Simulation summary

crystal, space group, theory, result
hexagonal Ta3S4, "P63/m, No. 176", DFT (r2SCAN), density of states at the Fermi level with spin-orbit coupling 0.44 per eV per atom; cohesive energy per atom with spin-orbit coupling (SOC) 6.03 eV atom⁻¹
cubic AuTi3C, "Pm-3m, No. 221", DFT (r2SCAN), density of states at the Fermi level with spin-orbit coupling 0.38 per eV per atom
Nb2Pt9Ga, P4/mmm, DFT (r2SCAN), density of states at the Fermi level with spin-orbit coupling 0.64 per eV per atom
La2Mg12Pt7, P-6, DFT (r2SCAN), density of states at the Fermi level with spin-orbit coupling 0.40 per eV per atom; cohesive energy per atom with spin-orbit coupling (SOC) 3.84 eV atom⁻¹
Ba4AgAu, P4/mmm, DFT (r2SCAN), density of states at the Fermi level with spin-orbit coupling 0.88 per eV per atom
tetragonal SnRh2SrAs, "P4/nmm, No. 129", DFT (r2SCAN), density of states at the Fermi level with spin-orbit coupling 0.65 per eV per atom
LaRh2SnP, P4/nmm, DFT (r2SCAN), density of states at the Fermi level with spin-orbit coupling 0.55 per eV per atom
hexagonal Sc2SbAs, "P63/mmc, No. 194", DFT (r2SCAN), density of states at the Fermi level with spin-orbit coupling 0.18 per eV per atom